Simulation summary

According to LDA, orthorhombic Ga2AlNP2 (space group Imm2) (-3% (001) biaxial strain) has a ΔE vs. the undeformed cell of 16.91 meV per atom and a mean in-plane stress (negative in compression) of -5.632 GPa.
According to GGA-PBEsol, α-quartz GeO2 (space group P3121) (-0.8% uniaxial strain along [1-100]) has a ΔE vs. the undeformed cell of 0.125 meV per atom and an axial stress under uniaxial loading (tensile positive) of -0.367 GPa.
According to vdW-DF-C09, monoclinic ordered GaTe0.25Se0.25S0.5 (space group Cm) ((100) biaxial strain, ε_∥ = +2%, ε_⊥ = 0) has a ΔE vs. the undeformed cell of 6.634 meV per atom and a mean in-plane stress (negative in compression) of 2.043 GPa.
At the r²SCAN level, tetragonal SrAgSCl (space group P4/nmm) (under uniaxial strain of -2.4% in the [001] direction) shows a ΔE vs. the undeformed cell of 1.614 meV per atom and an axial stress under uniaxial loading (tensile positive) of -0.905 GPa.